Formula, Symmetry, Theory, Unit-cell volume [Å³], Number of formula units Z, Volume per atom [Å³]
orthorhombic PtRuO₄, "Cmmm, no. 65", r²SCAN, 128.6, 2, 10.72